According to N12, NiCo4Pd (P2/m) has a total magnetic moment per atom of 1.2 Bohr magnetons per atom.